Formula & Symmetry & System & Theory & Result \\
\hline
LiBa2Cu3O6 & No. 69 & (111)-oriented surface, terminated by O over LiCu2O3 & r²SCAN & magnetization integrated within the sphere around each topmost Cu atom 0.05 Bohr magnetons \\
Cu2ZrF8 & No. 23 & (001)-oriented surface, terminated by 2 F over Cu and 2 F & r²SCAN & magnetization integrated within the sphere around each topmost Cu atom 0.75 Bohr magnetons \\
Sr3Cu2Fe2O5S2 & I4/mmm & (001) surface, ending in half a plane of Cu over S & r²SCAN & magnetization integrated within the sphere around each topmost Fe atom 3.58 Bohr magnetons \\
ZrVO4 & No. 13 & (11-1)-oriented surface, terminated by O over 2 O & r²SCAN+U & magnetization integrated within the sphere around each topmost V atom 0.74 Bohr magnetons \\
Ca2Mn3O8 & C2/m & (110) surface, ending in O over O and Ca & r²SCAN+U & magnetization integrated within the sphere around each topmost Mn atom 2.39 Bohr magnetons \\
AgCu2MnSe4 & No. 121 & (110)-oriented surface, terminated by half a layer of Cu over Se & r²SCAN & magnetization integrated within the sphere around each topmost Mn atom 3.31 Bohr magnetons \\
CuAuF4 & No. 2 & (100)-oriented surface, terminated by half a layer of Cu over F & r²SCAN & magnetization integrated within the sphere around each topmost Cu atom 0.65 Bohr magnetons; magnetization integrated within the sphere around each topmost Au atom 0.51 Bohr magnetons \\
tetragonal MnV2O4 & No. 88 & (110)-oriented surface, terminated by half a layer of Mn over 2 O & r²SCAN+U & magnetization integrated within the sphere around each topmost Mn atom 3.95 Bohr magnetons; magnetization integrated within the sphere around each topmost V atom 1.46 Bohr magnetons \\
Na2UO2(BO3) & No. 63 & (001)-oriented surface, terminated by half a layer of Na over O & r²SCAN+U & magnetization integrated within the sphere around each topmost U atom 0.76 Bohr magnetons \\
MnCoGe & No. 62 & (101)-oriented surface, terminated by Ge over Mn & r²SCAN & magnetization integrated within the sphere around each topmost Mn atom 3.68 Bohr magnetons; magnetization integrated within the sphere around each topmost Co atom 1.25 Bohr magnetons \\
MnN & Pmmn & (001) surface, ending in Mn over N & r²SCAN & magnetization integrated within the sphere around each topmost Mn atom 3.30 Bohr magnetons \\
cobalt metagermanate & No. 15 & (110)-oriented surface, terminated by O over Co & r²SCAN+U & magnetization integrated within the sphere around each topmost Co atom 2.49 Bohr magnetons \\